Calculated properties

B2 CoSi
functional: WC
total spin moment: 0.52 μB/formula unit

Mo2Co4PtGeSi4 (space group No. 107)
functional: PBEsol
remark: another spin order may be lower
total spin moment: 1.36 μB/formula unit

RbRa4O5 (space group C2/m)
functional: r2SCAN
total spin moment: 1.0 μB/formula unit

Mg14TiZn intermetallic (space group No. 187)
functional: r2SCAN
total spin moment: 0.00 μB/formula unit

tetragonal WSi2
functional: r2SCAN
total spin moment: 0.00 μB/formula unit

As5Se8 (space group F-43m)
functional: r2SCAN+rVV10
total spin moment: 0.00 μB/formula unit

BaMg2Ag2 intermetallic (space group No. 139)
functional: PBE
total spin moment: 0.00 μB/formula unit

MnFeCoNi intermetallic (space group No. 160)
functional: optPBE-vdW
remark: another spin order may be lower
total spin moment: 3.26 μB/formula unit

Zr2PON (space group No. 186)
functional: r2SCAN+rVV10
total spin moment: 0.00 μB/formula unit

Bi2In3S7 (bismuth indium sulfide) (space group No. 36)
functional: r2SCAN+rVV10
total spin moment: 0.00 μB/formula unit

orthorhombic KMgCl3
functional: r2SCAN
total spin moment: 0.00 μB/formula unit

MnPS3 (space group No. 12)
functional: mBJ
total spin moment: 0.00 μB/formula unit

Co4Ni3 intermetallic (space group No. 71)
functional: r2SCAN
total spin moment: 9.56 μB/formula unit

Ca2Ta2O7 (calcium tantalum oxide) (space group No. 74)
functional: HSE06
total spin moment: 0.00 μB/formula unit

MnFe3N4 (manganese iron nitride) (space group No. 215)
functional: r2SCAN
total spin moment: 0.78 μB/formula unit

Cu2HfVO4 (copper hafnium vanadium oxide) (space group No. 123)
functional: PBEsol
remark: another spin order may be lower
total spin moment: 2.30 μB/formula unit